When tetragonal ordered Mg0.5Zn0.5Sr [No. 123] is calculated with MACE-MPA-0 (machine-learned potential) (remark: without LO-TO splitting), the highest zone-center phonon is 149 cm-1.
When φ-AgIn2 [No. 140] (at 2 gigapascals) is calculated with HISS (remark: without LO-TO splitting), the highest zone-center phonon is 195 cm-1.
We ran r²SCAN on rhombohedral Rb2Sn2O3 [No. 166] (remark: without LO-TO splitting) and found that its highest zone-center phonon is 697 cm-1.
When orthorhombic SnHg2Se2Te [No. 44] is calculated with r²SCAN (remark: doubtful: it relaxed to a cell whose proportions differ from the given one's by over 8%; without LO-TO splitting), the highest zone-center phonon is 180 cm-1.